DFT results

schafarzikite-type MgSb$_2$O$_4$, (110) surface plane by r²SCAN -> surface ionization energy 6.26 eV
Cl1 Cs1 F6 (space group R$\bar{3}$, rhombohedral), (11$\bar{2}$0) surface plane, 3.9 Å thick by r²SCAN+SOC -> surface ionization energy 8.03 eV
RbBS2 (space group R-3c), (10-11) surface, 11.2 Å film by r²SCAN -> surface ionization energy 5.16 eV
Np1 P4 S12 (space group I4$_1$/a, tetragonal), (101) surface plane, terminated by 2 S, with S and P beneath, from the bulk band edges by HSE06 -> surface ionization energy 7.26 eV
melilite-type Be$_2$Y$_2$SiO$_7$, (100) surface plane, 7.3 Å thick by HSE06 -> surface ionization energy 6.73 eV
zinc-blende ZnSe (space group F-43m), (100) surface, ending in half a plane of Zn over Se, from the bulk band edges by HSE06 -> surface ionization energy 5.94 eV; vs lab value: ZnSe (F-43m): surface ionisation energy = 6.7 eV (approximate)
Pr2O2S (space group P-3m1), (01-11) surface by r²SCAN (remark: 4f levels left out) -> surface ionization energy 5.19 eV
Ga3 Ru1 (space group P4$_2$/mnm, tetragonal), (001) surface plane, terminated by a half layer of Ga, with RuGa beneath, from the bulk band edges by r²SCAN -> surface ionization energy 4.51 eV
shandite-type Co$_3$InSnS$_2$, (01$\bar{1}$5) surface plane, terminated by a half layer of CoSn, with S beneath, from the bulk band edges by r²SCAN -> surface ionization energy 4.74 eV
Ca3 Hf1 O9 Si2 (space group P2$_1$/c, monoclinic), (120) surface plane by r²SCAN -> surface ionization energy 5.43 eV
SrNdCuS3 (space group Pnma), (101) surface, ending in Cu over S and S, from the bulk band edges by r²SCAN (remark: 4f levels left out) -> surface ionization energy 5.73 eV
LaScAgGa (space group F-43m), (110) surface, 5.1 Å film by HSE06 -> surface ionization energy 2.83 eV
Bi2 S2 Se1 (space group Immm, orthorhombic), (011) surface plane, S-terminated, with Bi beneath, from the bulk band edges by r²SCAN+rVV10 -> surface ionization energy 5.51 eV
YCuS2 (space group P212121), (011) surface, ending in Cu over S, from the bulk band edges by HSE06 -> surface ionization energy 6.04 eV
Bi7 O18 Ta3 (space group C2/m, monoclinic), (20$\bar{1}$) surface plane by r²SCAN -> surface ionization energy 4.67 eV
Cd3 O8 V2 (space group P2$_1$, monoclinic), (10$\bar{1}$) surface plane by r²SCAN -> surface ionization energy 6.69 eV
Cd2 O1 Te1 (space group I$\bar{4}$2d, tetragonal), (110) surface plane, 8.2 Å thick by TM -> surface ionization energy 5.21 eV
anatase-type ZrO$_2$ (space group I4$_1$/amd, tetragonal), (110) surface plane, 4.2 Å thick by r²SCAN -> surface ionization energy 5.51 eV
tetragonal perovskite SrZrO$_3$, (001) surface plane, ZrO$_2$-terminated, with SrO beneath, from the bulk band edges by r²SCAN -> surface ionization energy 5.52 eV
wurtzite InAs (space group P6$_3$mc, hexagonal), (10$\bar{1}$0) surface plane, InAs-terminated, with InAs beneath, from the bulk band edges by r²SCAN+rVV10 -> surface ionization energy 5.06 eV; vs lab value: InAs (F-43m): surface ionisation energy = 5.3 eV (photoemission threshold)
F6 Ni1 Pd1 (space group R$\bar{3}$, rhombohedral), (10$\bar{1}$1) surface plane, terminated by a half layer of Ni, with F beneath, from the bulk band edges by r²SCAN+U -> surface ionization energy 9.72 eV
Cu2CdGeSe3S (space group Cm), (110) surface, ending in half a plane of Cd over Se, from the bulk band edges by r²SCAN -> surface ionization energy 4.82 eV
Co1 F6 Mg1 Sr1 (space group P$\bar{3}$1c, trigonal), (10$\bar{1}$1) surface plane, F-terminated, with F and Mg beneath, from the bulk band edges by HSE06 -> surface ionization energy 6.98 eV
F3 Li2 Rb1 (space group Immm, orthorhombic), (100) surface plane, 3.8 Å thick by PBEsol -> surface ionization energy 6.93 eV